Calculations on anti-bixbyite trizinc dinitride (T = 300 K) with DFT-r2SCAN yield a phonon frequency at 50% of cumulative κ_lat (grain size 100 nm) of 57 cm-1 and a phonon frequency at 90% of cumulative κ_lat (grain size 100 nm) of 161 cm-1. With DFT-r2SCAN, we obtain for CoSF (space group P2/m, no. 10) (T = 300 K) a phonon frequency at 50% of cumulative κ_lat (grain size 100 nm) of 114 cm-1 and a phonon frequency at 90% of cumulative κ_lat (grain size 100 nm) of 231 cm-1. With r2SCAN+U, we obtain for FeSnF6 (space group P-1, no. 2) (T = 300 K) a phonon frequency at 50% of cumulative κ_lat (grain size 100 nm) of 64 cm-1 and a phonon frequency at 90% of cumulative κ_lat (grain size 100 nm) of 241 cm-1. With r2SCAN+U+rVV10, we obtain for Cs3Cr2Cl9 (space group P6_3/mmc, no. 194) (T = 300 K) a phonon frequency at 50% of cumulative κ_lat (grain size 100 nm) of 32 cm-1 and a phonon frequency at 90% of cumulative κ_lat (grain size 100 nm) of 71 cm-1. With r2SCAN+rVV10, we obtain for Ba3Sb2P (space group P-62m, no. 189) (T = 300 K) a phonon frequency at 50% of cumulative κ_lat (grain size 100 nm) of 43 cm-1 and a phonon frequency at 90% of cumulative κ_lat (grain size 100 nm) of 93 cm-1. With r2SCAN+U+rVV10, we obtain for CoMoTeO6 (space group P2_12_12, no. 18) (T = 300 K) a phonon frequency at 50% of cumulative κ_lat (grain size 100 nm) of 64 cm-1 and a phonon frequency at 90% of cumulative κ_lat (grain size 100 nm) of 277 cm-1. Calculations on Cs3As2Cl9 (space group P-3m1, no. 164) (T = 300 K) with r2SCAN+rVV10 yield a phonon frequency at 50% of cumulative κ_lat (grain size 100 nm) of 32 cm-1 and a phonon frequency at 90% of cumulative κ_lat (grain size 100 nm) of 185 cm-1. Calculations on BaMg(SO4)2 (space group R-3, no. 148) (T = 300 K) with DFT-r2SCAN yield a phonon frequency at 50% of cumulative κ_lat (grain size 100 nm) of 77 cm-1 and a phonon frequency at 90% of cumulative κ_lat (grain size 100 nm) of 192 cm-1. With DFT-r2SCAN, we obtain for MgInRhO4 (space group P4_122, no. 91) (T = 300 K) a phonon frequency at 50% of cumulative κ_lat (grain size 100 nm) of 84 cm-1 and a phonon frequency at 90% of cumulative κ_lat (grain size 100 nm) of 215 cm-1. With r2SCAN+rVV10, we obtain for Sn3Se2S2 (space group C2/m, no. 12) (T = 300 K) a phonon frequency at 50% of cumulative κ_lat (grain size 100 nm) of 43 cm-1 and a phonon frequency at 90% of cumulative κ_lat (grain size 100 nm) of 131 cm-1. Calculations on barium digermanate (space group Cmce, no. 64) (T = 300 K) with DFT-r2SCAN yield a phonon frequency at 50% of cumulative κ_lat (grain size 100 nm) of 77 cm-1 and a phonon frequency at 90% of cumulative κ_lat (grain size 100 nm) of 312 cm-1. Calculations on gallium orthovanadate (space group Cmcm, no. 63) (T = 300 K) with DFT-r2SCAN yield a phonon frequency at 50% of cumulative κ_lat (grain size 100 nm) of 108 cm-1 and a phonon frequency at 90% of cumulative κ_lat (grain size 100 nm) of 296 cm-1. Calculations on mullite-type GdMn2O5 (T = 600 K) with r2SCAN+U yield a phonon frequency at 50% of cumulative κ_lat (grain size 100 nm) of 78 cm-1 and a phonon frequency at 90% of cumulative κ_lat (grain size 100 nm) of 294 cm-1. Calculations on NiGe3P4 (space group I-42m, no. 121) (T = 600 K) with DFT-r2SCAN yield a phonon frequency at 50% of cumulative κ_lat (grain size 100 nm) of 91 cm-1 and a phonon frequency at 90% of cumulative κ_lat (grain size 100 nm) of 151 cm-1. Calculations on Ba3CaRu2O9 (space group P-3m1, no. 164) (T = 600 K) with DFT-r2SCAN yield a phonon frequency at 50% of cumulative κ_lat (grain size 100 nm) of 73 cm-1 and a phonon frequency at 90% of cumulative κ_lat (grain size 100 nm) of 303 cm-1. With r2SCAN+rVV10, we obtain for Ag2CdSiTe3Se (space group Cm, no. 8) (T = 300 K) a phonon frequency at 50% of cumulative κ_lat (grain size 100 nm) of 27 cm-1 and a phonon frequency at 90% of cumulative κ_lat (grain size 100 nm) of 84 cm-1. With DFT-r2SCAN, we obtain for BaBe(PO4)F (space group Cc, no. 9) (T = 600 K) a phonon frequency at 50% of cumulative κ_lat (grain size 100 nm) of 82 cm-1 and a phonon frequency at 90% of cumulative κ_lat (grain size 100 nm) of 555 cm-1. Calculations on HoBi2O4Cl (space group P4/mmm, no. 123) (T = 600 K) with DFT-r2SCAN yield a phonon frequency at 50% of cumulative κ_lat (grain size 100 nm) of 71 cm-1 and a phonon frequency at 90% of cumulative κ_lat (grain size 100 nm) of 345 cm-1. Calculations on CdZnSeS (space group P3m1, no. 156) (T = 300 K) with DFT-r2SCAN yield a phonon frequency at 50% of cumulative κ_lat (grain size 100 nm) of 57 cm-1 and a phonon frequency at 90% of cumulative κ_lat (grain size 100 nm) of 110 cm-1. With DFT-r2SCAN, we obtain for Sr2Sn3O8 (space group C2/m, no. 12) (T = 600 K) a phonon frequency at 50% of cumulative κ_lat (grain size 100 nm) of 69 cm-1 and a phonon frequency at 90% of cumulative κ_lat (grain size 100 nm) of 187 cm-1. With r2SCAN+rVV10, we obtain for BaGa2Te4 (space group Cccm, no. 66) (T = 600 K) a phonon frequency at 50% of cumulative κ_lat (grain size 100 nm) of 34 cm-1 and a phonon frequency at 90% of cumulative κ_lat (grain size 100 nm) of 91 cm-1.